Computed values

Q: What does DFT-HSE06 give for the H_{i}-H_{i} complex in α-quartz silica?
A: The binding energy (positive if they attract) (H_i(-1) + H_i(+1) → H_i–H_i(0)) is 3.70 eV.

Q: What does r²SCAN+rVV10 with HSE06 band edges give for interstitial H in stannite Ag2CdGeSe4 (space group I-42m)?
A: The transition level above valence band (+1/0) is 0.86 eV and the transition level below conduction band (+1/0) is 0.01 eV.